We ran HSE on TaPt2Cu (I4/mmm) and found that its unit-cell volume is 117.9 Å³ and its number of formula units Z is 2.
We ran SevenNet-l3i5 (machine-learned potential) on VWSi4 (C2/m) and found that its volume of the conventional unit cell is 158.4 Å³, its number of formula units Z is 2 and its volume per atom is 13.20 Å³.
When Ga2SnO4 (Ama2) is calculated with HSE, the conventional cell volume is 423.6 Å³ and the number of atoms in the cell is 28.
We ran r²SCANh on CaHf(BH4)6 (Fm-3) and found that its volume of the unit cell is 1265 Å³, its number of formula units Z is 4 and its volume per atom is 9.880 Å³.
We ran HSE on TiPd5Si (P4/mmm) and found that its unit cell volume (Z = 1) is 103.8 Å³.
We ran optB86b-vdW on Sn2TaS3Te3 (P3m1) and found that its conventional cell volume (9 atoms) is 228.9 Å³.
When KAg2AmTe4 (I4mm) is calculated with r²SCAN+rVV10, the volume of the conventional unit cell (16 atoms) is 456.6 Å³.
When Tl2PBi (I-42d) is calculated with HSEsol, the cell volume V is 514.1 Å³ and the number of atoms in the cell is 16.
We ran HSEsol on HgCd3O4 (Pm-3m) and found that its unit cell volume is 103.4 Å³, its number of formula units Z is 1 and its volume per atom is 12.92 Å³.
We ran r²SCAN on Ti2OsIr5B (P4/nmm) and found that its conventional cell volume is 246.1 Å³ and its number of formula units Z is 2.
We ran r²SCAN on TmFe3Si2 (P6/mmm) and found that its unit cell volume is 84.06 Å³, its number of atoms in the cell is 6 and its volume per atom is 14.01 Å³.
When Al3As2Sb (P3m1) is calculated with PET-OMat-S (machine-learned potential), the conventional cell volume is 154.1 Å³ and the number of formula units Z is 1.
When CuSnO2 (P4/nmm) is calculated with vdW-DF-cx, the conventional cell volume is 113.6 Å³ and the number of formula units Z is 2.
When DyRh3C (Pm-3m) is calculated with r²SCAN, the unit cell volume (Z = 1) is 71.10 Å³ and the volume per atom is 14.22 Å³.
When Ti3CuO (Cmcm) is calculated with r²SCAN, the unit-cell volume (Z = 4) is 259.4 Å³.
We ran r²SCAN on Ge3As4 (P63/m) and found that its volume of the unit cell is 377.1 Å³, its number of formula units Z is 2 and its volume per atom is 26.94 Å³.
We ran GGA-PBEsol on BaPbTe2 (R-3m) and found that its cell volume (hexagonal axes, 12 atoms) is 451.2 Å³ and its volume per atom is 37.60 Å³.
When ThIr3P (I4mm) is calculated with r²SCAN, the unit cell volume is 173.3 Å³ and the number of formula units Z is 2.
When rock-salt SnTe is calculated with PW91, the unit cell volume is 261.4 Å³ and the number of formula units Z is 4.
We ran r²SCAN on CaMg2Pb (P4/mmm) and found that its cell volume V (4 atoms) is 111.2 Å³.
When FrCsBr2Cl2 (P-1) is calculated with HSE, the conventional cell volume (12 atoms) is 542.6 Å³.
When CsTl2LaI6 (R3) is calculated with r²SCAN+rVV10, the unit cell volume (hexagonal axes, 30 atoms) is 1491 Å³.
When zircon-type CaCrO4 is calculated with PET-OMAD-S (machine-learned potential), the unit-cell volume (Z = 4) is 323.4 Å³ and the volume per atom is 13.48 Å³.
We ran GGA-PBEsol on LaGa2Si2 (P-3m1) and found that its cell volume (Z = 1) is 106.0 Å³.